Computed values

Crystal & Space group & Case & Method & Applied uniaxial stress (σ > 0 for tension) [GPa] \\
\hline
2H-MoTe2 & P63/mmc & -1.5% uniaxial strain along [0001] & DFT-LDA & -0.897 \\